DFT results

Task: estimate the r2SCAN+rVV10 result for C4H6N14Ni (space group P-1).
Answer: valence band edge splitting ΔEv between spin channels 0.33 eV and onset of opposite-spin states above the bottom of the conduction band 0.76 eV

Q: What does r2SCAN+rVV10 give for monoclinic RaCm2Si2S8 (space group Cc)?
A: The valence band edge splitting ΔEv between spin channels is 0.11 eV and the onset of opposite-spin states above the bottom of the conduction band is 0.37 eV.